r2SCAN run on Sc3NSe (Cmcm) finished: interstitial electron count per f.u. = 0.28
r2SCAN run on Y5AgAu2 (I4/mcm, #140) finished: interstitial electron count per f.u. = 0.13
r2SCAN run on Ba8Pt3Ag2 (C2/m, #12) finished: interstitial electron count per f.u. = 0.04
r2SCAN run on Y5InSn2 (I4/mcm, #140) finished: interstitial electron count per f.u. = 0.26
r2SCAN run on Sr3WN3 (P63/m, #176) finished: interstitial electron count per f.u. = 0.32
r2SCAN run on Sc6CO2N2 (C2/m, #12) finished: interstitial electron count per f.u. = 0.63
r2SCAN run on Na4Ag (I41/a, #88) finished: interstitial electron count per f.u. = 0.51
r2SCAN run on Nd3Ni6Ga2 (Im-3m) finished: interstitial electron count per f.u. = 0.06
r2SCAN run on Sr7Ca2 (P-62m, #189) finished: interstitial electron count per f.u. = 0.18
r2SCAN run on YMg4Ag (Pmma) finished: interstitial electron count per f.u. = 0.32
r2SCAN run on Sc2Zr4Ti (R3m, #160) finished: interstitial electron count per f.u. = 0.17
r2SCAN run on Sc10Ge3As3 (P-62m, #189) finished: interstitial electron count per f.u. = 0.35
r2SCAN run on Y4C2Te (Cmcm) finished: interstitial electron count per f.u. = 0.13
r²SCAN+rVV10 run on Ba4SbP (C2/c, #15) finished: interstitial electron count per f.u. = 0.03
r2SCAN run on La4RuIn (F-43m) finished: interstitial electron count per f.u. = 0.05